| Formula | Space group | Method | Result |
|---|---|---|---|
| ReIr7 | #123 | DFT-r2SCAN | unit-cell volume 113.8 Å³; number of formula units Z 1; volume per atom 14.23 Å³ |
| α-Ti | #194 | MS2 | unit-cell volume 34.42 Å³; number of atoms in the cell 2 |
| HfFeGe | #129 | DFT-PBEsol | unit-cell volume (6 atoms) 91.56 Å³ |
| Ti4Te3Se | #5 | DFT-HSE06 | unit-cell volume 315.2 Å³; number of formula units Z 2 |